{"formula": "BeZnSi2P4", "sg": "I-4", "case": "Al substitutional on Be", "xc": "HSE06 hybrid DFT", "trap level E_t − E_v (+/0) [eV]": 1.92, "trap depth E_c − E_t (+/0) [eV]": 0.05}
{"formula": "cobalt triphosphide", "sg": "Im-3", "case": "Si substitutional on P", "xc": "r²SCAN with HSE06 band edges", "trap level E_t − E_v (0/−) [eV]": 0.01, "trap depth E_c − E_t (0/−) [eV]": 0.18}
{"formula": "BaTi2F10", "sg": "C2/c", "case": "H interstitial", "xc": "r²SCAN with HSE06 band edges", "trap level E_t − E_v (+/0) [eV]": 5.17}
{"formula": "Ti2Ru3As2", "sg": "R3m", "case": "C substitutional on As, site 3a at 0 0 0.25", "xc": "HSE06 hybrid DFT", "trap level E_t − E_v (0/−) [eV]": 0.00, "trap depth E_c − E_t (0/−) [eV]": 0.89}
{"formula": "wurtzite cadmium(II) telluride", "sg": "P6_3mc", "case": "N substitutional on Te", "xc": "r²SCAN+rVV10 with HSE06 band edges", "trap level E_t − E_v (0/−) [eV]": 0.07, "trap depth E_c − E_t (0/−) [eV]": 1.54, "experiment": "CdTe (F-43m): defect level above the valence band = 56 meV (for N, acceptor, Te site, photoluminescence), defect level above the valence band = 56 meV, or 0.056 eV (for N, acceptor, photoluminescence)"}
{"formula": "orthorhombic lithium selenoindate", "case": "Se-site vacancy, site 4a at 0.08 0.63 0.38", "xc": "DD-RSH-CAM", "trap level E_t − E_v (2+/0) [eV]": 1.51, "trap depth E_c − E_t (2+/0) [eV]": 1.79, "trap level E_t − E_v (0/−) [eV]": 3.12, "trap depth E_c − E_t (0/−) [eV]": 0.19, "trap level E_t − E_v (−/2−) [eV]": 3.24, "trap depth E_c − E_t (−/2−) [eV]": 0.06}
{"formula": "GaAl3Sb4", "sg": "P-43m", "case": "antisite Sb on the Ga sublattice", "xc": "DD-RSH-CAM", "remark": "further charges may be stable", "trap level E_t − E_v (2+/+) [eV]": 0.56, "trap depth E_c − E_t (2+/+) [eV]": 0.67, "trap level E_t − E_v (+/0) [eV]": 0.93}
{"formula": "Rb2Li14Pb3O14", "sg": "Immm", "case": "Rb on Li's site, site 16o at 0.23 0.34 0.13", "xc": "HSE06 hybrid DFT", "trap level E_t − E_v (2+/0) [eV]": 1.15, "trap depth E_c − E_t (2+/0) [eV]": 2.28}
{"formula": "HgZnS2", "sg": "Pmn21", "case": "F on S's site, site 2a at 0 0.11 0.61", "xc": "r²SCAN with HSE06 band edges", "trap level E_t − E_v (+/−) [eV]": 1.16, "trap depth E_c − E_t (+/−) [eV]": 0.33}
{"formula": "orthorhombic lanthanum indium oxide", "sg": "Pnma", "case": "antisite La on the In sublattice", "xc": "r²SCAN with HSE06 band edges", "trap level E_t − E_v (+/0) [eV]": 0.50, "trap depth E_c − E_t (+/0) [eV]": 3.80}
{"formula": "α-bismuth sesquioxide", "sg": "P2_1/c", "case": "Zr substitutional on Bi, site 4e at 0.46 0.54 0.72", "xc": "r²SCAN with HSE06 band edges", "remark": "further charges may be stable", "trap level E_t − E_v (+/−) [eV]": 2.74, "trap depth E_c − E_t (+/−) [eV]": 0.63}
{"formula": "ilmenite-type zinc tin trioxide", "case": "Sb substitutional on Sn", "xc": "r²SCAN with HSE06 band edges", "trap level E_t − E_v (+/0) [eV]": 3.34, "trap depth E_c − E_t (+/0) [eV]": 0.02}
{"formula": "red copper oxide", "sg": "Pn-3m", "case": "Cl–Zn complex (Cl_{O}–Zn_{Cu})", "xc": "r2SCAN meta-GGA", "trap level E_t − E_v (+/0) [eV]": -0.08}
{"formula": "alpha-quartz silicon(IV) oxide", "sg": "P3_221", "case": "C–Na complex (C_{O}–Na_{i})", "xc": "PBE0", "remark": "C_O–Na_i(+1) is lower with its parts further apart", "trap level E_t − E_v (+/0) [eV]": 3.90}
{"formula": "columbite-type magnesium metavanadate", "sg": "Pbcn", "case": "Mg-site vacancy", "xc": "HSE06 hybrid DFT", "trap level E_t − E_v (4+/3+) [eV]": 0.68, "trap depth E_c − E_t (4+/3+) [eV]": 2.89, "trap level E_t − E_v (3+/2+) [eV]": 0.86, "trap depth E_c − E_t (3+/2+) [eV]": 2.70, "trap level E_t − E_v (2+/2−) [eV]": 1.37, "trap depth E_c − E_t (2+/2−) [eV]": 2.19}
{"formula": "wurtzite beryllium monoxide", "sg": "P6_3mc", "case": "Li–vacancy complex (Li_{Be}–V_{O})", "xc": "PBE0", "remark": "Li_Be–v_O(-3) is lower with its parts further apart; some electrons of Li_Be–v_O(-4) may be the host's own; Li_Be–v_O(-4) has rearranged away from the named sites; Li_Be–v_O(-4) may not be converged", "trap level E_t − E_v (3−/4−) [eV]": 9.64}
{"formula": "strontium selenate", "sg": "P2_1/c", "case": "Sr interstitial", "xc": "r²SCAN with HSE06 band edges", "remark": "further charges may be stable", "trap level E_t − E_v (2+/0) [eV]": 3.33, "trap depth E_c − E_t (2+/0) [eV]": 2.63}
{"formula": "tungsten sulfide selenide", "sg": "P-3m1", "case": "antisite Se on the W sublattice", "xc": "DD-RSH-CAM", "trap level E_t − E_v (0/−) [eV]": 0.82, "trap depth E_c − E_t (0/−) [eV]": 0.58}
{"formula": "Bi2GeS4", "sg": "R-3m", "case": "Bi-site vacancy", "xc": "r²SCAN+rVV10 with HSE06 band edges", "remark": "further charges may be stable; By its imaginary polar vibration the perfect crystal would distort at 0 K, and these numbers are for the undistorted form", "trap level E_t − E_v (3+/3−) [eV]": 0.35, "trap depth E_c − E_t (3+/3−) [eV]": 0.87}
{"formula": "CaZnSi2O6 clinopyroxene", "case": "antisite Zn on the Ca sublattice", "xc": "r²SCAN with HSE06 band edges", "trap level E_t − E_v (0/−) [eV]": 5.63, "trap depth E_c − E_t (0/−) [eV]": 0.54, "trap level E_t − E_v (−/2−) [eV]": 5.80, "trap depth E_c − E_t (−/2−) [eV]": 0.38}
{"formula": "a-O-La (40 at.% La, balance O)", "case": "Cu interstitial, mean over sites", "xc": "HSE06 hybrid DFT", "remark": "this method failed its lab check; a learned potential made the glass", "trap level E_t − E_v (0/−) [eV]": 3.62, "trap depth E_c − E_t (0/−) [eV]": 1.12, "trap level E_t − E_v (+/−) [eV]": 3.85, "trap depth E_c − E_t (+/−) [eV]": 0.89}
{"formula": "HgBeS2", "sg": "I-42d", "case": "Be-site vacancy", "xc": "r²SCAN with HSE06 band edges", "remark": "further charges may be stable", "trap level E_t − E_v (4+/2+) [eV]": 0.12, "trap depth E_c − E_t (4+/2+) [eV]": 2.37, "trap level E_t − E_v (2+/0) [eV]": 0.79, "trap depth E_c − E_t (2+/0) [eV]": 1.71, "trap level E_t − E_v (0/2−) [eV]": 0.96, "trap depth E_c − E_t (0/2−) [eV]": 1.54}
{"formula": "zinc telluride", "sg": "P6_3mc", "case": "Zn-site vacancy, site 2b at 1/3 2/3 0.12", "xc": "r²SCAN+rVV10 with HSE06 band edges", "remark": "further charges may be stable", "trap level E_t − E_v (−/2−) [eV]": 0.76, "trap depth E_c − E_t (−/2−) [eV]": 1.56}
{"formula": "hexagonal trirubidium antimonide", "sg": "P6_3/mmc", "case": "O substitutional on Sb", "xc": "r²SCAN+rVV10 with HSE06 band edges", "trap level E_t − E_v (+/0) [eV]": 0.63, "trap depth E_c − E_t (+/0) [eV]": 0.02}